Computed values

| formula | symmetry | theory | result |
|---|---|---|---|
| tetragonal AlGaSrTe<sub>4</sub> | P4/nbm | DFT-r2SCAN | unit-cell volume 472.0 Å³; number of formula units Z 2 |
| Gd2BiO2 | I4/mmm | PET-OMat-S (machine-learned potential) | unit-cell volume 213.5 Å³; number of atoms in the cell 10 |
| orthorhombic CaCs<sub>2</sub>Se<sub>2</sub> | Ibam | DFT-r2SCAN | unit-cell volume (20 atoms) 845.4 Å³ |
| Ti2NbAl3 | P-3m1 | DFT-PBEsol | unit-cell volume 96.32 Å³; number of atoms in the cell 6 |
| Pd2AgH2 | P3m1 | DFT-r2SCAN | unit-cell volume (Z = 1) 54.90 Å³; volume per atom 10.98 Å³ |
| orthorhombic Pd<sub>2</sub>ZrY | Amm2 | DFT-r2SCAN | unit-cell volume (Z = 2) 163.8 Å³ |
| tetragonal Ni<sub>2</sub>TiSi<sub>2</sub> | I4/mmm | DFT-HSE06 | unit-cell volume 126.3 Å³; number of formula units Z 2; volume per atom 12.63 Å³ |
| CdHgSe2 | P3m1 | PET-OMAD-S (machine-learned potential) | unit-cell volume 113.9 Å³; number of formula units Z 1; volume per atom 28.47 Å³ |
| rhombohedral CSi<sub>3</sub> | R3m | MS-PBEl | unit-cell volume (hexagonal axes) 178.0 Å³; number of atoms in the cell 12 |
| monoclinic Ni<sub>3</sub>RuGe<sub>3</sub>Si | Pm | DFT-PBE | unit-cell volume (Z = 1) 109.9 Å³ |
| monoclinic NaCoS<sub>2</sub>O<sub>8</sub> | C2/m | r²SCAN+U | unit-cell volume 289.7 Å³; number of formula units Z 2 |
| Ni4AgZn5 | P4/mmm | DFT-PBE | unit-cell volume 128.7 Å³; number of atoms in the cell 10 |